DFT results

r²SCAN+U+rVV10 predicts that LiMn2Cl4 in P-3m1 has a net magnetic moment of 0.00 μB/formula unit. r²SCAN predicts that NdGa$_{2}$Al$_{2}$ in I4/mmm (remark: 4f moments left out) has a total magnetic moment of 0.00 μB per formula unit. MS-B86bl gives CoPd2 in Immm a total spin moment per formula unit of 2.67 μB. r²SCAN gives quaternary Heusler MnCoRhSn in F-43m a total spin moment of 5.17 μB per formula unit. PBEsol predicts that Sc2BC2 in I4/mmm has a total magnetic moment of 0.00 μB/formula unit. r²SCAN predicts that Ni$_{4}$Au$_{3}$ in I4/mmm (remark: other calculations of this phase find no net moment) has a total magnetic moment of 2.73 μB/formula unit. r²SCAN predicts that RbZn$_{4}$As$_{3}$ in P4/mmm has a total magnetic moment of 0.00 μB per formula unit. r²SCAN+rVV10 predicts that Ba$_{2}$ZrS$_{6}$ in P4$_{2}$/nmc has a net magnetic moment of 0.00 μB per formula unit. LDA predicts that perovskite-type Mn4C in Pm-3m (remark: doubtful: the run may have ended in a false, metastable or unconverged electronic or spin state) has a total spin moment of 0.00 μB/formula unit. r²SCAN+U predicts that CdCoP$_{2}$O$_{7}$ in C2 has a magnetic moment of 0.00 μB/formula unit. r²SCAN gives KMoAsCl2 in P-6m2 (remark: another spin order may be lower) a total magnetic moment per formula unit of 1.37 μB. LDA gives HgVF$_{6}$ in R$\bar{3}$ (remark: other calculations of this phase find no net moment) a magnetic moment of 1.00 μB/formula unit. PBEsol gives Y4CON2 in R-3m a net magnetic moment per f.u. of 0.00 μB. r²SCAN gives Y$_{2}$PtAs$_{2}$ in R$\bar{3}$m a magnetic moment of 0.00 μB/formula unit. PBEsol gives Sc$_{3}$FeRh$_{2}$ in P4/mmm a total spin moment of 0.17 μB/formula unit. r²SCAN gives AgMoO$_{2}$F$_{4}$ in P$\bar{1}$ a magnetic moment per formula unit of 0.00 μB.